CdI2-type SiS2 | rVV10 | unit cell volume (Z = 1): 55.97 Å³ | volume per atom: 18.66 Å³
TiN (R3m, No. 160) | r²SCAN | unit cell volume (hexagonal axes, 12 atoms): 115.1 Å³
SrGeF (R-3m, No. 166) | PBEsol | unit cell volume (hexagonal axes): 369.2 Å³ | number of atoms in the cell: 18
MgHgZn2S3Se (Cm, No. 8) | r²SCAN | volume of the unit cell: 362.8 Å³ | number of formula units Z: 2 | volume per atom: 22.67 Å³
B1 InN | vdW-DF2 | unit cell volume (Z = 4): 112.7 Å³
TaP (P-6m2, No. 187) | PET-OMAD-S (machine-learned potential) | cell volume: 30.91 Å³ | number of atoms in the cell: 2
Y6IrSi2 (P-62m, No. 189) | r²SCAN | volume of the unit cell: 226.2 Å³ | number of formula units Z: 1
Al2GaSe2S (Cm, No. 8) | PBE+D3(BJ) | cell volume: 563.2 Å³ | number of atoms in the cell: 24
AgPbF6 (P-1, No. 2) | r²SCAN (remark: doubtful: it relaxed to a cell whose proportions differ from the given one's by over 8%) | unit cell volume: 124.3 Å³ | number of atoms in the cell: 8 | volume per atom: 15.53 Å³
Lu5Mo2O12 (C2, No. 5) | r2SCAN+U | conventional cell volume (38 atoms): 478.0 Å³ | volume per atom: 12.58 Å³
Sr2PdCuGa4 (Amm2, No. 38) | r²SCAN | unit cell volume: 341.4 Å³ | number of atoms in the cell: 16
Li2ZnSiTe4 (I-42m, No. 121) | r2SCAN+rVV10 | unit cell volume (Z = 2): 454.1 Å³